Calculated properties

Li8 O3 Se1 (space group Pm-3m) | HSE06+D3(BJ) | calculated band gap 4.04 eV